ThNb₃O₉ (space group P2₁/m)
functional: r²SCAN
volume: 13.1 Å³/atom

Fr₃NaCl₄ (space group Amm2)
functional: r2SCAN+rVV10
electrons per atom (filled shells, Cl 3p): 5.8
band centre from the valence band top (filled shells, Cl 3p): -0.47 eV

Y₃BiSb₂ (space group P3̄m1)
functional: r2SCAN+rVV10
nearest neighbours (Y–Sb): 3.09 Å
nearest neighbours (Y–Bi): 3.14 Å

SrAg₂SiSe₃S (space group P1)
functional: r2SCAN + spin-orbit coupling
valence spin splitting: 0.00 meV
conduction spin splitting: 0.00 meV
conduction spin splitting coefficient α: 0.08 eV Å

AgAu7Ga2Sb2 (space group I4/mmm)
functional: r²SCAN
unscreened plasma energy of free electrons: 6.00 eV
least unscreened plasma energy over polarisations: 3.12 eV
plasmonic quality −ε1/ε2 at 633 nm: 1.2
sunlight absorbed by an opaque piece: 21 %
daylight through a 10 nm film: 26 %
width of hyperbolic range: 0.00 eV

La₄CoAl (space group F4̄3m)
functional: r²SCAN
magnetic moment: 0.11 μB/atom

LaSc₃O₆ (space group P6₃/m)
functional: r²SCAN
magnetic moment: 0.00 μB/atom

C14 VBe2 (space group P63/mmc)
functional: r²SCAN
log moment slope with log volume: 3.97
hydrostatic bulk modulus: 155 GPa

melt-quenched amorphous In–Ga–Zn–O (14.3 at.% In, 14.3 at.% Ga, 14.3 at.% Zn and 57.1 at.% O), Re_In defect, mean value for the sites sampled
functional: HSE06
remark: this method missed its lab check; a learned potential made the glass; often inside a band
vertical level above valence band (charge +3 to +2): 2.75 eV
vertical level below conduction band (charge +3 to +2): -0.02 eV

ScWV₄ (space group F4̄3m)
functional: r²SCAN
formation energy: 0.14 eV/atom

Ge8Se7S (space group P-1), As on Ge's site, site 2i at 0.35 0.46 0.12
functional: HSE06
transition level above valence band (+1/-1): 0.92 eV
transition level below conduction band (+1/-1): 0.51 eV

C₁₄H₂₀CoCuN₄O₁₂ (space group P1̄)
functional: r2SCAN+rVV10
bulk over shear modulus: 3.35
longitudinal sound speed: 4.15 km/s
transverse sound speed: 1.92 km/s
mean sound speed: 2.16 km/s
Debye temperature: 310 K
minimum lattice thermal conductivity: 1.0 W/(m K)

Y₆P₂Se₃S (space group C2/m)
functional: r²SCAN
daylight through a 10 nm film: 79 %
width of hyperbolic range: 0.18 eV
mean interband ε2 from 800 to 2500 nm: 11

Au₂In₃ (space group P6₃/mmc)
functional: r²SCAN
formation energy: -0.30 eV/atom

Cd₃ZnTe₄ (space group P4̄3m)
functional: r2SCAN and r2SCAN+rVV10
electronic permittivity: 7.61
ionic permittivity: 2.90
refractive index: 2.76
birefringence: 0.000
reflectance below the gap: 0.219
electronic polarisability: 43.2 Å³ per formula unit

CdS (space group Pmmn)
functional: r2SCAN+rVV10
hole mass (along a): 0.34 m_e
hole mass (along c): 1.4 m_e
hole mass (along b): 3.5 m_e
measured: CdS (wurtzite, P63mc): hole mass = 0.7 m_e (in the basal plane, heavy hole), hole mass = 0.81 m_e (along c, B valence band)

MgCdSeS (space group R3m)
functional: r2SCAN and r2SCAN+rVV10
electronic permittivity: 4.93
ionic permittivity: 2.87
refractive index: 2.22
birefringence: 0.032
reflectance below the gap: 0.144
electronic polarisability: 13.8 Å³ per formula unit

C₂₄H₁₈Cl₄Mn₂N₁₂ (space group P1̄)
functional: r2SCAN+rVV10
elastic constant (C45): 0.6 GPa
elastic constant (C46): 0.1 GPa
elastic constant (C56): -0.9 GPa

BaV₂TeO₈ (space group P2₁/c), Sb_Te defect, in the growth environment that most promotes this defect
functional: r2SCAN with HSE06 band edges
remark: further charges may be stable
formation energy with Fermi level at valence band top (charge +1): -1.27 eV

Eu₂Cu(SO₄)₂(TeO₃)₂ (space group P1̄)
functional: r2SCAN+U
energy above hull: 0.0 meV/atom
density: 5.22 g/cm³
formation energy with spin-orbit coupling: -1.917 eV/atom

Sc₃Pt₄In (space group R3̄m)
functional: r²SCAN
plasma frequency: 5.26 eV
rms Fermi velocity: 6.15 ×10⁵ m/s
resistivity times mean free path: 11.6 ×10⁻¹⁶ Ω m²
lowest plasma frequency: 5.09 eV
highest plasma frequency: 5.35 eV
resistivity times mean free path along best axis: 11.2 ×10⁻¹⁶ Ω m²

InSnBi₂ (space group P4/mmm)
functional: r2SCAN+rVV10
volume: 28.6 Å³/atom

Ba12AgAu5 (space group C2/m)
functional: r2SCAN+rVV10
energy above hull: 28 meV/atom
cohesive energy: 3.16 eV/atom
density: 5.22 g/cm³
formation energy with spin-orbit coupling: -0.434 eV/atom

LaScPd₂Si₂ (space group P3̄m1)
functional: r²SCAN
states at the Fermi level: 0.37 per eV per atom